* elpasolite Cs2NaLaCl6 (space group Fm-3m): LAK cell volume (Z = 4) 1307 Å³